Simulation summary

r2SCAN+SOC gives CaCl$_9$Rb$_3$Sn$_2$ (P$\bar{3}$m1) a valence spin splitting of 0.00 meV, a valence spin splitting coefficient α of 0.00 eV Å, a conduction split off energy of 0.45 eV, a conduction spin splitting of 0.00 meV and a conduction spin splitting coefficient α of 0.00 eV Å.
DFT (r2SCAN) gives Ga$_3$InSe$_4$ (P6$_3$mc) a density of 4.94 g/cm³, an energy above competing phases of 20 meV/atom and a cohesive energy of 3.30 eV/atom.
HSE06 with spin-orbit coupling gives Pb3O4 (P21/c) a computed band gap of 2.94 eV. Experiment gives Pb3O4 (P42/mbc) a band gap of 2.1 eV (n-type).
DFT (r2SCAN) predicts that CsKN$_2$O$_6$ (C2/c) has an electron density of states mass of 2.6 m_e, an effective density of conduction states at 300 K of 1.1e+20 per cm³, a distance to the next conduction band of 0.20 eV, a hole mass of 11 m_e, a hole density of states mass of 10 m_e and an effective density of valence states at 300 K of 8.5e+20 per cm³.
DFT (r2SCAN) predicts that Sr2Mg6Ge3 (P-62m) has a mean interband ε2 from 800 to 2500 nm of 18.
hybrid DFT (HSE06) gives Ge2Sn2STe3 (Pmmm) a computed band gap of 0.00 eV.
PBEsol+DMFT gives Fe$_3$Ni$_2$Ta (Fmm2) a computed band gap of 0.00 eV.
DFT (r2SCAN) gives GaIn$_2$Zn (P4/mmm) a states at the Fermi level of 0.39 per eV per atom.
r2SCAN and HSE06 gives Na$_4$PuO$_4$(OH)$_3$·2H$_2$O (P$\bar{1}$) a highest polar longitudinal frequency of 3748 cm-1.
r2SCAN+rVV10 predicts that Cl$_7$Cs$_3$Pd$_2$ (I4/mmm) has an electron mass (in the ab plane) of 1.0 m_e and an electron mass (along c) of 19 m_e.
r2SCAN+rVV10 gives Ba2CuNpS5 (Cmc21) a mean Bader charge (Ba) of 1.47 e, a mean Bader charge (Cu) of 0.54 e, a mean Bader charge (Np) of 1.99 e and a mean Bader charge (S) of -1.10 e.
DFT (r2SCAN) predicts that EuKS$_4$Si (P2$_1$/m) has a plasma frequency of 1.14 eV, a rms Fermi velocity of 1.29 ×10⁵ m/s, a resistivity times mean free path of 69.0 ×10⁻¹⁶ Ω m², a lowest plasma frequency of 0.23 eV, a highest plasma frequency of 1.89 eV and a resistivity times mean free path along best axis of 30.1 ×10⁻¹⁶ Ω m².
SevenNet-0 (machine-learned potential) gives Al$_5$In (P4/mmm) a lowest optical phonon at the zone centre (negative if imaginary) of 13.20 cm⁻¹.
DFT (r2SCAN) predicts that AgLa$_8$Mg$_2$ (C2/m) has a permittivity at 633 nm (ε1) of -14 and a permittivity at 633 nm (ε2) of 22.
r2SCAN+rVV10 predicts that AgI(110) [F$\bar{4}$3m] covered by CdTe(110) [F$\bar{4}$3m] (remark: not checked against measurements) has a valence offset (film less substrate) of 0.09 eV and a conduction offset (film less substrate) of -0.53 eV.
DFT (r2SCAN) predicts that pyrochlore Cd$_2$O$_7$Ru$_2$ has a mean on site force constant (Cd) of 120 N/m, a mean on site force constant (Ru) of 486 N/m and a mean on site force constant (O) of 191 N/m.
DFT (r2SCAN) predicts that orthorhombic BeN$_2$Si (biaxial ε$_∥$ = +0.8%, (001) plane) has a static dielectric constant of 8.6.
DFT (r2SCAN) predicts that Ge$_4$Mn$_4$YZr(101) (P4/mmm) has a surface energy of 1.24 J/m2.
SCAN gives MnO$_3$Si (P2$_1$/c) a spin moment of Mn of 4.18 μB.
r2SCAN+U gives rhombohedral La$_2$MnNiO$_6$(11$\bar{2}$0) (R$\bar{3}$) (O-terminated, with O and O beneath, from the bulk band edges) a surface electron affinity of 4.22 eV.
DFT (r2SCAN) gives a v$_{Ta}^{×}$ center in Ba$_4$O$_9$Ta$_2$ (P6$_3$/m) (Ta-rich conditions) a unrelaxed formation energy of 18.60 eV and a change of net moment of 1 μB.
DFT (r2SCAN) gives Au$_5$Pd$_6$Zn (Cmmm) a mean Bader charge (Pd) of 0.02 e, a mean Bader charge (Au) of -0.14 e and a mean Bader charge (Zn) of 0.59 e.
DFT (LDA) predicts that Cr$_6$GaGe (Pm$\bar{3}$) (biaxial ε$_∥$ = +2.4%, (001) plane) has a computed band gap of 0.00 eV.
DFT-PBEsol predicts that a Zn$_{Si}$ center in beta-N$_4$Si$_3$ (substitution level 1/12) (remark: doubtful) has a net spin moment of the cell of 0.173 μB and a largest spin moment on one atom of 0.031 μB.